First-principles data

monoclinic CdCuBaF<sub>7</sub> (P2<sub>1</sub>/c, No. 14) | r²SCAN+U | net magnetic moment 0.00 μB/atom
tetragonal Al<sub>4</sub>OsAcSi<sub>2</sub> (P4/mmm, No. 123) | r2SCAN | field gradient Vzz (Ac) 13.6 ×10²¹ V/m² | field gradient's asymmetry (Ac) 0.00 | field gradient Vzz (Al) 3.34 ×10²¹ V/m² | field gradient's asymmetry (Al) 0.89 | quadrupole coupling size (Al) 11.8 MHz | highest NQR line (Al) 3.19 MHz
rhombohedral AuPd<sub>4</sub>Mg<sub>2</sub>Te (R-3m, No. 166) | r2SCAN | states at the Fermi level 0.29 per eV per atom
rhombohedral TiCu<sub>3</sub>Cs<sub>2</sub>F<sub>12</sub> (R-3m, No. 166) | r²SCAN+U | density 4.22 g/cm³ | energy above competing phases -1 meV/atom
CuAu3Ga2Al2Te8 (P-4), temperature: 600, bands: hse06, carriers: holes, doping: 19 | perturbation theory (r²SCAN) | electronic permittivity, as AMSET was given it 11.9
tetragonal PtRhMn<sub>2</sub> (P4/mmm, No. 123) | r2SCAN | net magnetic moment 0.00 μB/atom
In2Ta2NbS6 (R32) | r2SCAN | mean Bader basin volume (In) 31.2 Å³ | mean Bader basin volume (Ta) 13.2 Å³ | mean Bader basin volume (Nb) 13.0 Å³ | mean Bader basin volume (S) 23.5 Å³
HfTaCr4 (F-43m), (110) surface, ending in HfTaCr2 over 2 Cr and, on the other side, ending in 2 Cr over HfTaCr2 | r2SCAN | mean surface energy 3.35 J/m² | mean tensile surface stress averaged over directions 2.4 N/m
hexagonal V<sub>4</sub>GeC<sub>2</sub>As (P-6m2, No. 187) | r2SCAN | electrons per atom (filled shells, C 2p) 3.3 | band centre from the Fermi level (filled shells, C 2p) -4.68 eV | electrons per atom (filled shells, As 4s) 1.6 | band centre from the Fermi level (filled shells, As 4s) -12.13 eV | electrons per atom (filled shells, As 4p) 3.6 | band centre from the Fermi level (filled shells, As 4p) -4.47 eV
monoclinic aluminum niobate, +1.5% [010] uniaxial strain | GW (G0W0 from HSE06) | theoretical smallest direct gap 6.414 eV
tetragonal AgLi<sub>2</sub>PO<sub>4</sub> (I-42m, No. 121) | r²SCAN + SOC | r2SCAN gap with the coupling 2.63 eV
Li8TaNb7O24 (R3) | r2SCAN | static dielectric constant 35.0
rhombohedral MnMg<sub>3</sub>I<sub>8</sub> (R-3m, No. 166) | r²SCAN+U+rVV10 | electrons per atom (filled shells, Mn 3d) 5.3 | band centre from the valence band top (filled shells, Mn 3d) -3.81 eV | electrons per atom (filled shells, I 5p) 5.6 | band centre from the valence band top (filled shells, I 5p) -1.86 eV
cubic AlMoFe<sub>2</sub> (Fm-3m, No. 225) | r²SCAN+DMFT at 600 K with a fixed double counting, paramagnetic | paramagnet's gap by DMFT 0.0 eV | largest instantaneous local moment along one axis by DMFT 1.80 μB | lasting local moment by DMFT 0.70 μB
ScNi4Si (Cmmm) | r2SCAN | highest phonon energy 57 meV
monoclinic Hf<sub>3</sub>O<sub>3</sub>N<sub>2</sub> (Cm, No. 8), temperature: 600 K | r2SCAN | frequency below which heat is carried (50%) 55 cm-1 | frequency below which heat is carried (90%) 156 cm-1
NaInCr4S8 (F-43m) | r2SCAN | site moments (Cr) 2.79 μB
monoclinic Bi<sub>2</sub>SnRh<sub>7</sub>Te<sub>2</sub> (C2/m, No. 12) | r2SCAN | electrons per atom (filled shells, Rh 4d) 8.4 | band centre from the Fermi level (filled shells, Rh 4d) -2.36 eV | electrons per atom (filled shells, Sn 5s) 1.3 | band centre from the Fermi level (filled shells, Sn 5s) -8.26 eV | electrons per atom (filled shells, Sn 5p) 2.5 | band centre from the Fermi level (filled shells, Sn 5p) -4.19 eV
orthorhombic Ca<sub>3</sub>VN<sub>3</sub>(100) on a cubic antiperovskite Sr<sub>3</sub>BiN(100) substrate | r²SCAN+rVV10 with HSE06 band edges | conduction offset (film less substrate) 0.82 eV
YSi3O2 (P-3m1), temperature: 300 | r2SCAN | lattice thermal conductivity in its best direction at 300 K by the Boltzmann equation in r2SCAN 12.85 W/(m K) | mean lattice thermal conductivity with one isotope of each element at 300 K by the Boltzmann equation in r2SCAN 10.37 W/(m K) | share of the heat-carrying phonons' scattering that is by four-phonon collisions at 300 K by the Boltzmann equation in r2SCAN 6.1 % | free path beyond which half of the heat is carried at 300 K by the Boltzmann equation in r2SCAN 19.9 nm | lattice thermal conductivity along a at 300 K by the Boltzmann equation in r2SCAN 12.85 W/(m K) | lattice thermal conductivity along b at 300 K by the Boltzmann equation in r2SCAN 12.85 W/(m K)
rhombohedral BaTiO3 (R3m), interstitial O | DD-RSH-CAM | zero phonon line (electron capture at charge +1) 3.67 eV | relaxation energy (electron capture at charge +1) 1.33 eV | mean phonon energy (electron capture at charge +1) 115 meV | lower bound on the Huang Rhys factor (electron capture at charge +1) 11.6 | classical barrier to nonradiative capture (electron capture at charge +1) 1.03 eV | emission peak if radiative (electron capture at charge +1) 2.34 eV
NdHO (P4/nmm) | r2SCAN | formation energy -2.34 eV/atom
tetragonal Ta<sub>2</sub>B(001) deposited on cubic SrZrO<sub>3</sub>(100) | r²SCAN+rVV10 | shortest distance across 2.12 Å | interface dipole 2.50 eV
orthorhombic HfInCuS<sub>4</sub> (Imma, No. 74), electrons in the conduction band | r²SCAN + SOC (remark: The undoped crystal's own electrons and holes change the coefficient by 10 μV/K or more up to 10¹⁸ per cm³ at 600 K and up to 10¹⁹ at 900 K, and the second set's often at heavier doping and lower temperature too. Those values hang on the gap, and on giving electrons and holes the same relaxation time. r2SCAN usually makes a gap too narrow. HSE06 gives these bands a gap of 1.29 eV) | Seebeck coefficient at 900 K (doping 1e+18 per cm³) -191 μV/K | Seebeck coefficient at 900 K (doping 1e+19 per cm³) -290 μV/K | Seebeck coefficient at 900 K (doping 1e+20 per cm³) -179 μV/K | Seebeck coefficient at 900 K (doping 1e+21 per cm³) -80 μV/K